Crystal	Symmetry	System	Theory	Remark	Result
monoclinic ordered CoTe0.5Se1.5	C2/m	-	r2SCAN+rVV10	-	L* 76; CIE 1976 a* coordinate -1; CIE 1976 b* coordinate -1; C*_ab 1
triclinic Zr6AgO	P-1	-	DFT (r2SCAN)	-	spectral width of the hyperbolic regime 0.00 eV; mean imaginary dielectric constant ε₂ due to interband transitions at wavelengths of 800 to 2500 nm 40
W3MoSSe7	Pm	As substituting for Se (site 6 of 7), 1 in 14	DFT (r2SCAN)	doubtful: it includes the strain energy of another functional's geometry	substitution energy 1.55 eV
Ba2BeN2	I4/mmm	-	DFT (r2SCAN)	-	Bader volume averaged over Ba sites 26.2 Å³; Bader volume averaged over Be sites 2.8 Å³; Bader volume averaged over N sites 23.5 Å³